Formula	Space group	Theory	Density-of-states mass of the n side's electrons [mₑ]	Calculated excess of its least direct gap over that gap [eV]
BiSb₃S₆	P2₁/m, #11	HSE06 with spin-orbit coupling	0.68	0.09